DFT results

## InAlO3 (P63/mmc)
r2SCAN with independent particles and HSE06's gap results
V-number: 45.0
polarization anisotropy of the absorption onset: 0.69 eV
high-frequency dielectric constant ε∞ in the independent-particle approximation: 3.40
maximum theoretical power conversion efficiency (PCE) of a solar absorber layer 500 nm thick: 0.0 %
abs. coeff. (589 nm): 0.00 per μm

## PbFCl-type NdSF, T = 600 K
r²SCAN results
median mean free path of heat-carrying phonons: 12 nm
median speed of heat-carrying phonons: 2.8 km s⁻¹
thermal-conductivity-weighted median phonon lifetime: 4.0 ps

## YCuO3 (Pbcm)
r²SCAN results
linear pressure coefficient of Eg: 13.7 meV/GPa
calculated V(dE_g/dV): -1.95 eV
calculated logarithmic volume derivative of the minimum direct bandgap: -0.81 eV
inverse volume compressibility: 142 GPa

## Ga5AlP2As4 (Pmm2), strained +1.8% in shear between [010] and [001]
PBEsol results
direction-averaged hole mass mh (harmonic mean): 0.155 mₑ
ΔE vs. the undeformed cell: 1.256 meV/atom
tangential stress: 1.035 GPa

## YIrPO (P4/nmm)
SevenNet-l3i5 (machine-learned potential) results
B0: 112 GPa

## double perovskite Cs2KBiF6, holes
HSE06 with spin–orbit coupling results
Seebeck coefficient at 900 K and a carrier concentration of 1e+18 cm⁻³: 788 μV K⁻¹
Seebeck coefficient at 900 K and a carrier concentration of 1e+19 cm⁻³: 590 μV K⁻¹
Seebeck coefficient at 900 K and a carrier concentration of 1e+20 cm⁻³: 390 μV K⁻¹
Seebeck coefficient at 900 K and a carrier concentration of 1e+21 cm⁻³: 186 μV K⁻¹

## Tm4O4(BO3)Cl (P2_1/c), F_O center, Wyckoff site 4e at 0.08, 0.62, 0.59, growth conditions giving the lowest defect formation energy
r2SCAN with HSE06 band edges results
formation energy at the VBM for charge state +1: -3.46 eV
formation energy at the VBM for charge state -1: 7.85 eV

## melt-quenched amorphous GeO2, Rh_Ge center
HSE06 results
remark: this method failed its lab check; a learned potential made the glass
standard deviation of the (+1/0) trap level above EV among sites: 0.19 eV
standard deviation of the (0/-1) trap level above EV among sites: 0.21 eV

## NaAgBe2F6 (C2/c)
r²SCAN results
EFG Vzz (Na): 0.84 ×10²¹ V/m²
Na quadrupolar asymmetry parameter ηQ: 0.01
abs(CQ) for Na: 2.11 MHz
highest pure quadrupole resonance frequency of sodium: 1.05 MHz
EFG Vzz (Ag): -5.94 ×10²¹ V/m²
Ag quadrupolar asymmetry parameter ηQ: 0.82

## AuGaTe2 (P1)
r2SCAN+rVV10 results
shortest Au–Ga bond length: 2.50 Å
shortest Ga–Te bond length: 2.58 Å

## YbAuSb(10-10) surface (P6_3mc), 8.1 Å thick
HSE06 results
remark: doubtful
calculated bandgap energy: 0.40 eV

## Mg4B2S6O25 (P-3)
r²SCAN results
E_f: -2.01 eV/atom

## InHfS2 (R3m)
r²SCAN results
real part of the relative permittivity at 633 nm: 1.1
imaginary permittivity ε″ at 633 nm: 1.5

## NiIrF6 (R-3)
r2SCAN+U results
elastic stiffness C11: 73.3 GPa
elastic stiffness C12: 10.1 GPa
elastic stiffness C13: 40.3 GPa
elastic stiffness C33: 98.8 GPa
elastic stiffness C44: 49.7 GPa
elastic stiffness C14: -22.4 GPa

## MgZrAu (P6_3/mmc)
r²SCAN results
ρ × λ (worst axis): 20.5 ×10⁻¹⁶ Ω m²

## MgAl2SiN4 (Pmn2_1)
the study of doping limits (r2SCAN, against HSE06's band edges) results
Fermi-level limit for hole doping, measured upward from the top of the valence band: 1.76 eV
n-type Fermi-level pinning position below the conduction band edge: 1.19 eV
lower of the n-type and p-type doping limits: 1.19 eV

## TlBa6I5 (C2/m)
r2SCAN+rVV10 results
ρ × λ (worst axis): 46.1 ×10⁻¹⁶ Ω m²

## Ca2ZnBiSb (Cmc2_1)
r2SCAN+rVV10 results
Zn 3d orbital occupancy per atom: 10
VBM-referenced center of mass of the occupied Zn 3d partial DOS: -7.70 eV
Bi 6s orbital occupancy per atom: 1.8
VBM-referenced center of mass of the occupied Bi 6s partial DOS: -11.02 eV
Bi 6p orbital occupancy per atom: 4.8
VBM-referenced center of mass of the occupied Bi 6p partial DOS: -2.21 eV

## SrRh2O6 (P-31m)
r2SCAN shifted to the HSE06 gap results
n∞: 3.51
high-frequency dielectric constant: 12.3
589 nm refractive index: 2.34
birefringence in the long-wavelength limit: 1.897
Δn at 589 nm: 1.642
direct absorption onset at α = 1 μm⁻¹: 1.13 eV

## ordered Sc0.625In0.25Al0.125N (C222)
PBEsol results
calculated widest DOS gap near the Fermi level EF: 0.799 eV
calculated occupied-unoccupied gap: 0.799 eV

## Hf2Al (I4/mcm)
PBEsol results
lowest zone-center optical phonon frequency (negative if imaginary): 74.12 cm⁻¹

## Ag8Al7SnTe16 (I-4)
HSEsol results
mean atomic volume: 30.4 Å3/atom

## Tl2GeSe3 (P-1)
r2SCAN+rVV10 results
energy above the convex hull: 0.0 meV/atom
atomization energy per atom: 3.24 eV/atom
mass density: 6.86 g/cm³
formation energy with SOC: -0.385 eV/atom
measured: density 6.81 g/cm³ (triclinic, X-ray density)

## NaSrMgBiTe (P4/nmm), (111) surface
r2SCAN+rVV10 results
surface energy σ: 0.57 J/m^2

## NbSeBr3 (P2/c), holes
HSE06 with spin–orbit coupling results
Seebeck coefficient at 600 K and a carrier concentration of 1e+18 cm⁻³: 674 μV K⁻¹
Seebeck coefficient at 600 K and a carrier concentration of 1e+19 cm⁻³: 476 μV K⁻¹
Seebeck coefficient at 600 K and a carrier concentration of 1e+20 cm⁻³: 280 μV K⁻¹
Seebeck coefficient at 600 K and a carrier concentration of 1e+21 cm⁻³: 98 μV K⁻¹

## hexagonal Sc5Si3(0001)/cubic PoO2(111) interface
r2SCAN+rVV10 results
shortest interatomic distance across the interface: 1.90 Å

## ordered Hg0.2Cd0.8Te(11-20) surface (R3m)
HSE06, as a correction to r2SCAN+rVV10 results
surface HSE06-calculated ionization energy (IE): 5.57 eV
surface HSE06 electron affinity: 4.55 eV

## K6NiCl8 (Fm-3m)
HSE06 results
magnitude of the largest Ni magnetic moment within atomic spheres: 1.72 Bohr magnetons

## wurtzite ZnTe, holes
PBEsol on HSE06 bands with spin–orbit coupling results
all-valley density-of-states mass m_DOS at 300 K: 0.43 mₑ
effective density of states (300 K): 0.72 ×10¹⁹ per cm³
modeled Seebeck coefficient at a carrier concentration of 1 × 10¹⁸ cm⁻³ and 300 K: 370 μV K⁻¹
calculated maximum power factor S²σ at T = 300 K: 9.3 μW/(cm K²)
high-frequency dielectric constant: 7.50
εs: 9.8

## ScMn6Ga2Ge4 (P-6m2)
r²SCAN results
magnetic moment: 0.00 Bohr magnetons per atom

## Cs3Pb2CdBr9 (P-3m1)
r2SCAN+rVV10 results
calculated lowest direct bandgap: 2.78 eV
bandgap calculated with spin–orbit coupling (SOC): 2.07 eV

## spinel ZnGa2O4 (Fd-3m)
r2SCAN0 results
calculated lowest direct bandgap: 5.94 eV